Compound; Space group; Functional; Remark; Result
Co₂AgAl; P4/mmm; MS0; another spin order may be lower; magnetic moment 2.66 μB per formula unit
Heusler CuAuZn₂; Fm3̄m; r2SCAN; -; magnetic moment 0.00 μB/formula unit